According to r2SCAN, rhombohedral Ta2C (tantalum carbide) (R-3m) (lattice fixed to that of Zr2C) (remark: doubtful) has a Drude ħω_p (c-axis component) of 2.367 eV and an out-of-plane (c-axis) ρλ product of 20.91 10⁻¹⁶ Ω m².